Simulation summary

DFT (r2SCAN) run on orthorhombic Au₃GaAl (space group Pmmn, No. 59) finished: density = 12.8 g/cm³
PET-MAD-S 1.6 (machine-learned potential) run on orthorhombic GaAlPBi (space group Pmm2, No. 25) finished: lowest optical phonon at the zone centre (negative if imaginary) = 68.86 cm⁻¹, mean lattice thermal conductivity at 300 K = 14.84 W/(m K), mean lattice thermal conductivity at 300 K with a single isotope of each element = 14.94 W/(m K)
DFT (r2SCAN) run on Ta2NbAu (space group P4/mmm) finished: interband ε2 (0.5 eV) = 93, interband ε2 (0.75 eV) = 50, interband ε2 (1 eV) = 36, interband ε2 (1.25 eV) = 37, interband ε2 (1.5 eV) = 30, interband ε2 (2 eV) = 21
r²SCAN+rVV10 run on hexagonal GaN (10-10) covered by Ta (100) finished: shortest distance across = 2.11 Å, interface dipole = -0.108 eV